Calculated properties

According to DFT (r2SCAN), Hf3Ru2Au [P4/mmm] (remark: metallic, and in good metals electrons carry most of the heat) has a bulk-to-shear modulus ratio of 2.46, a P-wave velocity VP of 4.43 km s⁻¹, a shear wave velocity of 2.28 km s⁻¹, an average elastic wave velocity vm of 2.55 km s⁻¹, a Debye temperature of 291 K and a minimal lattice thermal conductivity (k_min) of 0.73 W/m·K. At the r2SCAN+rVV10 level, VFeTe₃ [No. 11] (remark: metallic, and in good metals electrons carry most of the heat) shows a bulk-to-shear modulus ratio of 1.52, a P-wave velocity VP of 2.84 km s⁻¹, a shear wave velocity of 1.68 km s⁻¹, an average elastic wave velocity vm of 1.86 km s⁻¹, a Debye temperature of 187 K and a minimal lattice thermal conductivity (k_min) of 0.39 W/m·K. According to r2SCAN+rVV10, ordered GaSe₀.₇₅S₀.₂₅ [No. 186] has a bulk-to-shear modulus ratio of 1.63, a P-wave velocity VP of 3.55 km s⁻¹, a shear wave velocity of 2.06 km s⁻¹, an average elastic wave velocity vm of 2.29 km s⁻¹, a Debye temperature of 237 K and a minimal lattice thermal conductivity (k_min) of 0.52 W/m·K. According to DFT (r2SCAN), ordered ZrNiPdIn₀.₅Al₀.₅ [No. 115] (remark: metallic, and in good metals electrons carry most of the heat) has a bulk-to-shear modulus ratio of 4.12, a P-wave velocity VP of 4.96 km s⁻¹, a shear wave velocity of 2.12 km s⁻¹, an average elastic wave velocity vm of 2.40 km s⁻¹, a Debye temperature of 283 K and a minimal lattice thermal conductivity (k_min) of 0.81 W/m·K. According to DFT (r2SCAN), NbFeCoIr [Pmmm] (remark: metallic, and in good metals electrons carry most of the heat) has a bulk-to-shear modulus ratio of 2.22, a P-wave velocity VP of 5.35 km s⁻¹, a shear wave velocity of 2.84 km s⁻¹, an average elastic wave velocity vm of 3.17 km s⁻¹, a Debye temperature of 397 K and a minimal lattice thermal conductivity (k_min) of 1.1 W/m·K. At the DFT (r2SCAN) level, AlPdTi₂ [No. 123] (remark: metallic, and in good metals electrons carry most of the heat) shows a bulk-to-shear modulus ratio of 2.88, a P-wave velocity VP of 5.79 km s⁻¹, a shear wave velocity of 2.82 km s⁻¹, an average elastic wave velocity vm of 3.17 km s⁻¹, a Debye temperature of 377 K and a minimal lattice thermal conductivity (k_min) of 1.0 W/m·K. According to DFT (r2SCAN), In₄HfMg₂ [No. 65] (remark: metallic, and in good metals electrons carry most of the heat) has a bulk-to-shear modulus ratio of 1.90, a P-wave velocity VP of 3.90 km s⁻¹, a shear wave velocity of 2.17 km s⁻¹, an average elastic wave velocity vm of 2.41 km s⁻¹, a Debye temperature of 249 K and a minimal lattice thermal conductivity (k_min) of 0.55 W/m·K. According to DFT (r2SCAN), In2TiO5 [Cmcm] has a bulk-to-shear modulus ratio of 3.10, a P-wave velocity VP of 6.61 km s⁻¹, a shear wave velocity of 3.14 km s⁻¹, an average elastic wave velocity vm of 3.53 km s⁻¹, a Debye temperature of 444 K and a minimal lattice thermal conductivity (k_min) of 1.3 W/m·K.